Simulation summary

Bi2ClLuO4 (space group P4/mmm), mobile electrons / r²SCAN + SOC / max. power factor/τ (T = 300 K) 2.4 ×10¹⁰ W/(m K² s) / max. power factor/τ (T = 600 K) 6.5 ×10¹⁰ W/(m K² s) / max. power factor/τ (T = 900 K) 11 ×10¹⁰ W/(m K² s)
Ag3SbS4 (space group Pmn21), holes / HSE06 + SOC / max. power factor/τ (T = 300 K) 10 ×10¹⁰ W/(m K² s) / max. power factor/τ (T = 600 K) 28 ×10¹⁰ W/(m K² s) / max. power factor/τ (T = 900 K) 43 ×10¹⁰ W/(m K² s)